DFT results

Calculations on amorphous B2O3-CaO (molar ratio 46:54) with r2SCAN+rVV10 (remark: a learned potential made the glass) yield a compressional wave velocity of 5.69 km/s and a transverse sound velocity v_t of 2.90 km/s. Calculations on hydrogen in an interstitial position (H_i) in AgAuIn2O4 [P-6m2] with hybrid DFT (HSE06) yield a (+/0) level relative to the valence band maximum of 0.66 eV and a (+/0) level's depth below the conduction band minimum of 0.07 eV. With DFT (r2SCAN), we obtain for B2CaHfO6 [R-3] a bulk-to-shear modulus ratio of 2.03, a P-wave velocity V_P of 6.46 km/s, a v_t of 3.52 km/s, an average sound velocity of 3.93 km/s, a Debye characteristic temperature of 522 K and a minimum lattice thermal conductivity κ_min of 1.5 W m-1 K-1. With DFT (r2SCAN), we obtain for F6ReTl [R-3m] an in-plane (ab) electron effective mass of 9.8 m_0 and an electron effective mass along c of 11 m_0. With DFT (r2SCAN), we obtain for CaP2Pd2Sr [P-3m1] a principal component of the electric field gradient at the strontium site of -3.17 ×10²¹ V/m², a η_Q(Sr) of 0.00, a Sr NQCC (absolute value) of 23.3 MHz, a highest zero-field quadrupole resonance frequency of the Sr nuclei of 3.89 MHz, a principal component of the electric field gradient at the calcium site of -0.78 ×10²¹ V/m² and a η_Q(Ca) of 0.00. With rVV10, we obtain for a sheet of NiS6F2 [C2/m] (1 layer) (remark: not the ground state) a cleavage energy E_cl of 0.45 J m-2. Calculations on the (110) surface of PrSiP3 [Pna21] (ending in half a plane of P over SiP, Pr, Pr, P, SiP (out of SiP2) and P, from the bulk band edges) with DFT (r2SCAN) (remark: 4f levels left out) yield a surface ionisation energy of 4.32 eV. With DFT (r2SCAN), we obtain for BiGaPt2Zr2 [I-42d] (at a temperature of 300 K) a 50% quantile of the κ_L-weighted phonon frequency distribution of 43 cm-1 and a 90% quantile of the κ_L-weighted phonon frequency distribution of 93 cm-1. With r2SCAN and HSE06, we obtain for F6PdRh [P2_1/c] an ε(0) of 7.1. Calculations on Y3Ge5 on 4H-SiC (0001) with r2SCAN with HSE06 band edges (remark: this method failed its lab check) yield a φ_Bn of 1.25 eV and a φ_Bp of 1.89 eV. Calculations on NH4Te2·NH3 [P1] with r2SCAN+rVV10 yield a cell volume per atom of 13.5 A^3/atom. Calculations on Tl2Ni(SO4)2·6H2O [P21/c] with r2SCAN+U shifted to the HSE06 gap yield a refractive index n at 52° from [100] (λ = 589 nm) of 1.66, a refractive index along the b axis at 589 nm of 1.66 and a principal index of refraction at λ = 589 nm with vibration direction 35° from c of 1.67. In the lab, Tl2Ni(SO4)2·6H2O (P21/c) shows a refractive index of 1.6224 (at 589 nm, greatest principal value). Calculations on AuCu6Pd2Pt3 [I4mm] with DFT (r2SCAN) yield a D_calc of 14.02 g/cm3, an average nearest-neighbor distance of 2.620 Å, a lattice parameter a of 3.966 Å, a unit-cell parameter c of 20.73 Å, an average distance d_avg from Pt to the 12 nearest atoms of 2.691 Å and an average distance d_avg from Au to the 12 nearest atoms of 2.705 Å. With DFT (r2SCAN), we obtain for a MgN2Zr(101) slab [I4_1/amd] (MgN-terminated, with ZrN beneath) a surface energy per unit area of 1.64 J m-2. With r2SCAN+rVV10, we obtain for MAX-phase Ti2AlN (0001) on a trigonal Nd2O2Se (0001) substrate (remark: this method failed a lab check: work of separation) an ideal work of separation of 2.44 J m-2. Calculations on CoCuNi2 [Pmmm] with DFT (r2SCAN) yield a calculated energy band gap of 0.00 eV. Calculations on amorphous Ti65Hf35 oxide with r2SCAN+rVV10 (remark: a learned potential made the glass) yield an electronic dielectric constant of 5.14 and a static relative permittivity of 24.5. Calculations on Ga2MgNiRh4 [P4/mmm] with DFT (r2SCAN) yield a hyperbolic window width of 0.00 eV and an absorptive part ε_2 of the interband dielectric function averaged from 800 to 2500 nm of 34. Calculations on CoGeNiTi [F-43m] with DFT (r2SCAN) yield a R(450 nm) of 48 %, a R(550 nm) of 46 %, a R(633 nm) of 40 % and a R(650 nm) of 41 %. Calculations on Ba2BrKO6 [Fm-3m] with DFT (PBEsol) yield a ΔH_f of -1.51 eV/atom. With r2SCAN+rVV10, we obtain for SeTa2 [P6_3/mmc] a plasma frequency anisotropy ω_p,mid/ω_p,max along the principal axes of 0.72, a flat-surface absorptance averaged over the solar spectrum of 46 %, a visible light transmittance of a film 10 nm thick of 26 %, a −ε′/ε″ (633 nm) of 0.00, a spectral reflectance at 633 nm of 45 % and a difference in %R between polarizations (λ = 633 nm) of 5 points. With r2SCAN+rVV10 shifted to the HSE06 gap, we obtain for Br2CaClRb [P4/mbm] an optical absorption edge at 1 μm⁻¹ (direct transitions only) of 5.99 eV, a calculated absorption threshold measured from the band-gap energy of 0.05 eV, an optical absorption edge at 10 μm⁻¹ (direct transitions only) of 6.56 eV, a direct contribution to the absorption coefficient at 589 nm of 0.00 per μm and a theoretical maximum power conversion efficiency of a 0.5 μm thick solar cell from direct absorption of 0.0 %. With DFT (PBEsol), we obtain for Fr2I5Na3 [C2/m] a ΔH_f of -1.49 eV/atom. With hybrid DFT (HSE06), we obtain for AgCuF4 [P21] a calculated direct gap E_g^dir of 2.71 eV.